{"compound": "Li2Ba3PaO6", "space_group": "P-3m1", "method": "DFT (r2SCAN)", "DOS at the Fermi level [per eV per atom]": 0.13}
{"compound": "SrCaCuAl", "space_group": "R3m", "method": "r²SCAN+rVV10", "DOS at the Fermi level [per eV per atom]": 0.74}
{"compound": "Cu2Si", "space_group": "Cmmm", "method": "DFT (r2SCAN)", "DOS at the Fermi level [per eV per atom]": 0.26}
{"compound": "BaZnGa", "space_group": "Imm2", "method": "DFT (r2SCAN)", "DOS at the Fermi level [per eV per atom]": 0.43}
{"compound": "PdAuBi", "space_group": "Cmcm", "method": "DFT (r2SCAN)", "DOS at the Fermi level [per eV per atom]": 0.30}
{"compound": "Ru₂Ir", "space_group": "Pnma", "method": "DFT (r2SCAN)", "DOS at the Fermi level [per eV per atom]": 0.75}
{"compound": "CoRuRh₂", "space_group": "P4/mmm", "method": "DFT (r2SCAN)", "DOS at the Fermi level [per eV per atom]": 0.88}
{"compound": "CaYRh₂In₄", "space_group": "Amm2", "method": "DFT (r2SCAN)", "DOS at the Fermi level [per eV per atom]": 0.48}
{"compound": "Ba3Pd2Bi7", "space_group": "Cmmm", "method": "r²SCAN+rVV10", "DOS at the Fermi level [per eV per atom]": 0.57}
{"compound": "PtInS", "space_group": "Pmn2₁", "method": "DFT (r2SCAN)", "DOS at the Fermi level [per eV per atom]": 0.26}
{"compound": "V3Co2Rh3", "space_group": "Pmmm", "method": "DFT (r2SCAN)", "DOS at the Fermi level [per eV per atom]": 0.67}
{"compound": "ThCoSiC", "space_group": "P4/nmm", "method": "DFT (r2SCAN)", "DOS at the Fermi level [per eV per atom]": 0.42}
{"compound": "BaCa₂RuO₅", "space_group": "Immm", "method": "DFT (r2SCAN)", "DOS at the Fermi level [per eV per atom]": 0.099}
{"compound": "Sc5HfGa3", "space_group": "P63/mcm", "method": "DFT (r2SCAN)", "DOS at the Fermi level [per eV per atom]": 0.78}
{"compound": "LaPt₃", "space_group": "R3̄m", "method": "DFT (r2SCAN)", "DOS at the Fermi level [per eV per atom]": 0.80}
{"compound": "La8As3NS3", "space_group": "R-3m", "method": "r²SCAN+rVV10", "DOS at the Fermi level [per eV per atom]": 0.48}
{"compound": "Y₂Pt₇Ga₁₂", "space_group": "P6̄", "method": "DFT (r2SCAN)", "DOS at the Fermi level [per eV per atom]": 0.20}
{"compound": "Zr₂Zn", "space_group": "Cmcm", "method": "DFT (r2SCAN)", "DOS at the Fermi level [per eV per atom]": 0.73}
{"compound": "SmIrIn", "space_group": "P6̄2m", "method": "DFT (r2SCAN)", "DOS at the Fermi level [per eV per atom]": 0.70}
{"compound": "ZrNi₆Ga₆", "space_group": "Immm", "method": "DFT (r2SCAN)", "DOS at the Fermi level [per eV per atom]": 0.54}
{"compound": "SrLa3P4", "space_group": "P2/c", "method": "r²SCAN+rVV10", "DOS at the Fermi level [per eV per atom]": 0.81}
{"compound": "Pt₂TiAl", "space_group": "C2/m", "method": "DFT (r2SCAN)", "DOS at the Fermi level [per eV per atom]": 0.35}
{"compound": "Ca₂Pd₉As₃", "space_group": "C2/c", "method": "DFT (r2SCAN)", "DOS at the Fermi level [per eV per atom]": 0.49}
{"compound": "K₃MgIr₂O₉", "space_group": "P6₃/mmc", "method": "DFT (r2SCAN)", "DOS at the Fermi level [per eV per atom]": 0.19}